Crystal; Space group; System; Theory; Result
P2₁/c HfO₂ (111̄)/Pa3̄ MgSe₂ (100); -; -; r2SCAN+rVV10; "ideal work of separation (W_sep) 0.610 J/m^2; minimum atom–atom distance between film and substrate 2.04 Å; potential step due to the interface dipole -0.506 eV"
Hf₃Ta₄NbC₈; #10; Bi_Ta center (site 1 of 3), 1 of 8 replaced; r2SCAN+SOC; near-Fermi-level density of states (DOS, window half-width ≈ 0.4 eV) 0.235 states/eV per atom